First-principles data

Compound	Space group	Case	Method	Remark	Result
monoclinic Y₄C₇	P2₁/c, no. 14	hole carriers	r2SCAN with spin–orbit coupling	The undoped crystal's own electrons and holes change the coefficient by 10 μV/K or more up to 10¹⁹ per cm³ at 900 K, and the second set's often at heavier doping and lower temperature too. Those values hang on the gap, and on giving electrons and holes the same relaxation time. r2SCAN usually makes a gap too narrow. HSE06 gives these bands a gap of 1.19 eV	maximum power factor per unit relaxation time (PF/τ) at 300 K 6.7 ×10¹⁰ W/(m K² s)
cubic InAl₃Sb₄	P4̄3m, no. 215	hole carriers	r2SCAN with spin–orbit coupling	The undoped crystal's own electrons and holes change the coefficient by 10 μV/K or more up to 10¹⁸ per cm³ at 900 K, and the second set's often at heavier doping and lower temperature too. Those values hang on the gap, and on giving electrons and holes the same relaxation time. r2SCAN usually makes a gap too narrow. HSE06 gives these bands a gap of 1.27 eV	maximum power factor per unit relaxation time (PF/τ) at 300 K 5.6 ×10¹⁰ W/(m K² s); maximum power factor per unit relaxation time (PF/τ) at 600 K 17 ×10¹⁰ W/(m K² s); maximum power factor per unit relaxation time (PF/τ) at 900 K 37 ×10¹⁰ W/(m K² s)
hexagonal silica	P6₃22, no. 182	conduction electrons	HSE06 with spin–orbit coupling	-	maximum power factor per unit relaxation time (PF/τ) at 300 K 3.1 ×10¹⁰ W/(m K² s); maximum power factor per unit relaxation time (PF/τ) at 600 K 8.8 ×10¹⁰ W/(m K² s); maximum power factor per unit relaxation time (PF/τ) at 900 K 16 ×10¹⁰ W/(m K² s)
tetragonal Sr₃O(CO₄)	I4/mcm, no. 140	conduction electrons	r2SCAN with spin–orbit coupling	-	maximum power factor per unit relaxation time (PF/τ) at 300 K 27 ×10¹⁰ W/(m K² s); maximum power factor per unit relaxation time (PF/τ) at 600 K 45 ×10¹⁰ W/(m K² s); maximum power factor per unit relaxation time (PF/τ) at 900 K 50 ×10¹⁰ W/(m K² s)
SnBrCl	Pnma	electrons	r2SCAN with spin–orbit coupling	-	maximum power factor per unit relaxation time (PF/τ) at 300 K 11 ×10¹⁰ W/(m K² s); maximum power factor per unit relaxation time (PF/τ) at 600 K 22 ×10¹⁰ W/(m K² s); maximum power factor per unit relaxation time (PF/τ) at 900 K 33 ×10¹⁰ W/(m K² s)
monoclinic Cu₂HgSiSe₂S₂	C2, no. 5	hole carriers	HSE06 with spin–orbit coupling	-	maximum power factor per unit relaxation time (PF/τ) at 300 K 16 ×10¹⁰ W/(m K² s); maximum power factor per unit relaxation time (PF/τ) at 600 K 48 ×10¹⁰ W/(m K² s); maximum power factor per unit relaxation time (PF/τ) at 900 K 75 ×10¹⁰ W/(m K² s)
Sr3Al3NbSi2O14	P321	electrons	r2SCAN with spin–orbit coupling	The electrons are so heavy that they may hop rather than move in bands, which the calculation assumes	maximum power factor per unit relaxation time (PF/τ) at 300 K 14 ×10¹⁰ W/(m K² s); maximum power factor per unit relaxation time (PF/τ) at 600 K 12 ×10¹⁰ W/(m K² s); maximum power factor per unit relaxation time (PF/τ) at 900 K 9.6 ×10¹⁰ W/(m K² s)
Ag3TiF7	R3m	holes	HSE06 with spin–orbit coupling	The holes are so heavy that they may hop rather than move in bands, which the calculation assumes	maximum power factor per unit relaxation time (PF/τ) at 300 K 14 ×10¹⁰ W/(m K² s); maximum power factor per unit relaxation time (PF/τ) at 600 K 14 ×10¹⁰ W/(m K² s); maximum power factor per unit relaxation time (PF/τ) at 900 K 12 ×10¹⁰ W/(m K² s)
trigonal MgZnO₂	P3m1, no. 156	conduction electrons	HSE06 with spin–orbit coupling	-	maximum power factor per unit relaxation time (PF/τ) at 300 K 2.3 ×10¹⁰ W/(m K² s); maximum power factor per unit relaxation time (PF/τ) at 600 K 6.2 ×10¹⁰ W/(m K² s); maximum power factor per unit relaxation time (PF/τ) at 900 K 11 ×10¹⁰ W/(m K² s)
tetragonal Ba₄SnF₁₀	I4/m, no. 87	hole carriers	r2SCAN with spin–orbit coupling	The holes are so heavy that they may hop rather than move in bands, which the calculation assumes	maximum power factor per unit relaxation time (PF/τ) at 300 K 8.5 ×10¹⁰ W/(m K² s); maximum power factor per unit relaxation time (PF/τ) at 600 K 8.2 ×10¹⁰ W/(m K² s); maximum power factor per unit relaxation time (PF/τ) at 900 K 6.8 ×10¹⁰ W/(m K² s)
tetragonal Ag₂CuSbS₄	I4̄2m, no. 121	conduction electrons	HSE06 with spin–orbit coupling	-	maximum power factor per unit relaxation time (PF/τ) at 300 K 4.4 ×10¹⁰ W/(m K² s); maximum power factor per unit relaxation time (PF/τ) at 600 K 14 ×10¹⁰ W/(m K² s); maximum power factor per unit relaxation time (PF/τ) at 900 K 26 ×10¹⁰ W/(m K² s)
tetragonal BaScSe₂F	P4/mmm, no. 123	hole carriers	r2SCAN with spin–orbit coupling	-	maximum power factor per unit relaxation time (PF/τ) at 300 K 7.3 ×10¹⁰ W/(m K² s); maximum power factor per unit relaxation time (PF/τ) at 600 K 27 ×10¹⁰ W/(m K² s); maximum power factor per unit relaxation time (PF/τ) at 900 K 52 ×10¹⁰ W/(m K² s)
trigonal MgZnSeS	P3m1, no. 156	conduction electrons	HSE06 with spin–orbit coupling	-	maximum power factor per unit relaxation time (PF/τ) at 300 K 1.9 ×10¹⁰ W/(m K² s); maximum power factor per unit relaxation time (PF/τ) at 600 K 5.1 ×10¹⁰ W/(m K² s); maximum power factor per unit relaxation time (PF/τ) at 900 K 9.1 ×10¹⁰ W/(m K² s)
orthorhombic SrY₂S₄	Cmcm, no. 63	conduction electrons	r2SCAN with spin–orbit coupling	-	maximum power factor per unit relaxation time (PF/τ) at 300 K 4.2 ×10¹⁰ W/(m K² s); maximum power factor per unit relaxation time (PF/τ) at 600 K 12 ×10¹⁰ W/(m K² s); maximum power factor per unit relaxation time (PF/τ) at 900 K 21 ×10¹⁰ W/(m K² s)
Cu2CdSnSeS3	Cm	electrons	r2SCAN with spin–orbit coupling	The undoped crystal's own electrons and holes change the coefficient by 10 μV/K or more up to 10¹⁸ per cm³ at 600 K and up to 10¹⁹ at 900 K, and the second set's often at heavier doping and lower temperature too. Those values hang on the gap, and on giving electrons and holes the same relaxation time. r2SCAN usually makes a gap too narrow. HSE06 gives these bands a gap of 0.97 eV	maximum power factor per unit relaxation time (PF/τ) at 300 K 0.95 ×10¹⁰ W/(m K² s); maximum power factor per unit relaxation time (PF/τ) at 600 K 3.6 ×10¹⁰ W/(m K² s); maximum power factor per unit relaxation time (PF/τ) at 900 K 9.6 ×10¹⁰ W/(m K² s)
tetragonal CuInGeSe₄	I4̄, no. 82	conduction electrons	HSE06 with spin–orbit coupling	-	maximum power factor per unit relaxation time (PF/τ) at 300 K 4.4 ×10¹⁰ W/(m K² s); maximum power factor per unit relaxation time (PF/τ) at 600 K 16 ×10¹⁰ W/(m K² s); maximum power factor per unit relaxation time (PF/τ) at 900 K 29 ×10¹⁰ W/(m K² s)
tetragonal CuGa₂AsS₂	I4̄m2, no. 119	conduction electrons	HSE06 with spin–orbit coupling	-	largest ratio of power factor to scattering time at 900 K with a thermopower of at least 100 μV/K in magnitude 8.6 ×10¹⁰ W/(m K² s)
orthorhombic LaMg₂TaN₄	Pmn2₁, no. 31	conduction electrons	HSE06 with spin–orbit coupling	-	maximum power factor per unit relaxation time (PF/τ) at 300 K 3.0 ×10¹⁰ W/(m K² s); maximum power factor per unit relaxation time (PF/τ) at 600 K 8.2 ×10¹⁰ W/(m K² s); maximum power factor per unit relaxation time (PF/τ) at 900 K 17 ×10¹⁰ W/(m K² s)
tetragonal AgInGeSe₄	I4̄, no. 82	conduction electrons	HSE06 with spin–orbit coupling	-	maximum power factor per unit relaxation time (PF/τ) at 300 K 1.6 ×10¹⁰ W/(m K² s); maximum power factor per unit relaxation time (PF/τ) at 600 K 4.2 ×10¹⁰ W/(m K² s); maximum power factor per unit relaxation time (PF/τ) at 900 K 7.5 ×10¹⁰ W/(m K² s)
SbO(AsO4)	P212121	holes	r2SCAN with spin–orbit coupling	The holes are so heavy that they may hop rather than move in bands, which the calculation assumes	maximum power factor per unit relaxation time (PF/τ) at 300 K 10 ×10¹⁰ W/(m K² s); maximum power factor per unit relaxation time (PF/τ) at 600 K 12 ×10¹⁰ W/(m K² s); maximum power factor per unit relaxation time (PF/τ) at 900 K 12 ×10¹⁰ W/(m K² s)
hexagonal Ca₃As₂P	P6̄2m, no. 189	conduction electrons	r2SCAN with spin–orbit coupling	The undoped crystal's own electrons and holes change the coefficient by 10 μV/K or more up to 10¹⁹ per cm³ at 300 K, up to 10¹⁹ at 600 K and up to 10²⁰ at 900 K, and the second set's often at heavier doping and lower temperature too. Those values hang on the gap, and on giving electrons and holes the same relaxation time. r2SCAN usually makes a gap too narrow. HSE06 gives these bands a gap of 0.37 eV	maximum power factor per unit relaxation time (PF/τ) at 300 K 20 ×10¹⁰ W/(m K² s); maximum power factor per unit relaxation time (PF/τ) at 600 K 54 ×10¹⁰ W/(m K² s); maximum power factor per unit relaxation time (PF/τ) at 900 K 84 ×10¹⁰ W/(m K² s)
orthorhombic Bi₂MoO₆	-	conduction electrons	r2SCAN with spin–orbit coupling	-	maximum power factor per unit relaxation time (PF/τ) at 300 K 7.4 ×10¹⁰ W/(m K² s); maximum power factor per unit relaxation time (PF/τ) at 600 K 15 ×10¹⁰ W/(m K² s); maximum power factor per unit relaxation time (PF/τ) at 900 K 19 ×10¹⁰ W/(m K² s)
famatinite Cu3SbS4	I-42m	holes	r2SCAN with spin–orbit coupling	The undoped crystal's own electrons and holes change the coefficient by 10 μV/K or more up to 10²¹ per cm³ at 300 K, up to 10²¹ at 600 K and up to 10²¹ at 900 K, and the second set's often at heavier doping and lower temperature too. Those values hang on the overlap, and on giving electrons and holes the same relaxation time. r2SCAN can close a real gap. HSE06 gives these bands a gap of 0.43 eV	maximum power factor per unit relaxation time (PF/τ) at 300 K 9.7 ×10¹⁰ W/(m K² s); maximum power factor per unit relaxation time (PF/τ) at 600 K 29 ×10¹⁰ W/(m K² s); maximum power factor per unit relaxation time (PF/τ) at 900 K 42 ×10¹⁰ W/(m K² s)
hexagonal ZrBeSi	P6₃/mmc, no. 194	conduction electrons	r2SCAN with spin–orbit coupling	The undoped crystal's own electrons and holes change the coefficient by 10 μV/K or more up to 10²¹ per cm³ at 300 K, up to 10²¹ at 600 K and up to 10²¹ at 900 K, and the second set's often at heavier doping and lower temperature too. Those values hang on the overlap, and on giving electrons and holes the same relaxation time. HSE06 gives these bands no gap	maximum power factor per unit relaxation time (PF/τ) at 300 K 11 ×10¹⁰ W/(m K² s); maximum power factor per unit relaxation time (PF/τ) at 600 K 32 ×10¹⁰ W/(m K² s); maximum power factor per unit relaxation time (PF/τ) at 900 K 44 ×10¹⁰ W/(m K² s)